Calculated properties

DFT (PBEsol) gives LaPdAs (Cmcm) a frequency of the highest optical mode at Γ in the computed cell of 228.7 1/cm. MACE-MPA-0 (machine-learned potential) gives orthorhombic Sc₂Co₃Cu₂Au₂ (Fmm2) a frequency of the highest optical mode at Γ in the computed cell of 231.7 1/cm. SevenNet-l3i5+D3(BJ) (machine-learned potential) predicts that monoclinic HfSeHI (Cm) has a frequency of the highest optical mode at Γ in the computed cell of 1757 1/cm.